{"formula": "MnZn4Po5", "sg": "I-4", "xc": "r2SCAN+rVV10", "volume of the unit cell [Å³]": 633.4, "number of formula units Z": 2}
{"formula": "filled skutterudite Fe4ThP12", "xc": "DFT (PBE)", "unit cell volume (34 atoms) [Å³]": 475.7}
{"formula": "AlGa3AsP2Sb", "sg": "Amm2", "xc": "r2SCAN meta-GGA", "conventional cell volume (32 atoms) [Å³]": 731.9}
{"formula": "zinc blende CdSe", "sg": "F-43m", "xc": "PBE0", "unit-cell volume [Å³]": 231.2, "number of formula units Z": 4}
{"formula": "epsilon-Ag3Sn", "sg": "Pmmn", "xc": "PET-MAD-S 1.6 (machine-learned potential)", "conventional cell volume (Z = 2) [Å³]": 150.9, "volume per atom [Å³]": 18.87}
{"formula": "Al2O3", "sg": "C2/m", "xc": "PET-OMat-S (machine-learned potential)", "volume of the unit cell [Å³]": 285.0, "number of atoms in the cell": 30}
{"formula": "Li6NBr3", "sg": "Fm-3m", "xc": "SevenNet-0 (machine-learned potential)", "cell volume [Å³]": 746.6, "number of formula units Z": 4}
{"formula": "In2Te3", "sg": "Fdd2", "xc": "PET-OMat-S (machine-learned potential)", "remark": "doubtful: it relaxed to a cell whose proportions differ from the given one's by over 8%", "volume of the unit cell [Å³]": 1289, "number of formula units Z": 8, "volume per atom [Å³]": 32.22}
{"formula": "Al5Co4Mn", "sg": "P4/mmm", "xc": "CHGNet 0.3.0 (machine-learned potential)", "unit-cell volume (Z = 1) [Å³]": 118.7}
{"formula": "Hg2SeTe", "sg": "P3m1", "xc": "LAK", "volume of the conventional unit cell [Å³]": 139.1, "number of formula units Z": 1}
{"formula": "CaNbB2O6", "sg": "R-3", "xc": "r2SCAN meta-GGA", "unit cell volume (hexagonal axes, 30 atoms) [Å³]": 332.4}
{"formula": "PbSiO3", "sg": "Pm-3m", "xc": "DFT (PBEsol)", "unit-cell volume [Å³]": 51.16, "number of formula units Z": 1, "volume per atom [Å³]": 10.23}
{"formula": "V5TiC4N2", "sg": "C2", "xc": "PET-OMAD-S (machine-learned potential)", "conventional cell volume (24 atoms) [Å³]": 211.5, "volume per atom [Å³]": 8.814}
{"formula": "Ga3Co2", "sg": "P4", "xc": "r2SCAN meta-GGA", "unit-cell volume (15 atoms) [Å³]": 207.0}
{"formula": "V2N", "sg": "Pnnm", "xc": "DFT (PBEsol)", "volume of the conventional unit cell (Z = 2) [Å³]": 60.86}
{"formula": "vacancy-ordered double perovskite Rb2TeCl6", "sg": "Fm-3m", "xc": "PET-OMAD-S (machine-learned potential)", "volume of the conventional unit cell (Z = 4) [Å³]": 1066}